DFT results

compound	symmetry	measured	theory	density [g/cm³]	energy above the convex hull of competing phases [meV atom⁻¹]	E_coh [eV/atom]
BaSi2O5	Cmce	BaSi2O5 (orthorhombic, Pnma): density = 3.7 g/cm³ (298 K)	r2SCAN meta-GGA	5.08	159	6.21